First-principles data

| Compound | Symmetry | Functional | Δn at 589 nm (for hν < direct E_g) | Index of refraction at λ = 589 nm (if hν is below the direct bandgap) |
|---|---|---|---|---|
| Rb2Hg3S4 | Ibam, No. 72 | r2SCAN+rVV10 with independent particles and HSE06's gap, at 589 nm | 0.158 | 2.42 |